{"compound": "NaLaSeS", "space_group": "C2/m", "method": "PBEsol+D3(BJ)", "cell volume V (Z = 4) [Å³]": 397.2, "volume per atom [Å³]": 24.82}
{"compound": "Al4N3F3", "space_group": "C2", "method": "LDA", "unit cell volume (20 atoms) [Å³]": 188.6}
{"compound": "Cu2Te2S", "space_group": "C2/m", "method": "LDA", "volume of the conventional unit cell [Å³]": 430.3, "number of atoms in the cell": 20}
{"compound": "Ba2Sr2CuPdO4Se2", "space_group": "I-4m2", "method": "HSE06", "cell volume (Z = 2) [Å³]": 466.7, "volume per atom [Å³]": 19.45}
{"compound": "Li3Hg", "space_group": "Pm-3m", "method": "r2SCAN+rVV10", "conventional cell volume [Å³]": 68.76, "number of formula units Z": 1}
{"compound": "PtAg", "space_group": "Pm-3m", "method": "PET-OMat-S (machine-learned potential)", "conventional cell volume [Å³]": 33.29, "number of formula units Z": 1}
{"compound": "hexagonal diamond Si", "space_group": "P63/mmc", "method": "SCC-DFTB (tight binding)", "unit cell volume (4 atoms) [Å³]": 81.48}
{"compound": "PbBrCl", "space_group": "Cmmm", "method": "LDA", "unit cell volume (Z = 4) [Å³]": 401.2, "volume per atom [Å³]": 33.43}